With PET-OMat-S (machine-learned potential), we obtain for Ga2MgSe2Te2 (space group P1, #1) a cell volume of 209.4 Å³, a number of formula units Z of 1 and a volume per atom of 29.91 Å³.
Calculations on TaW3Se8 (space group Imm2) with GFN1-xTB (tight binding) yield a volume of the conventional unit cell (Z = 2) of 444.6 Å³.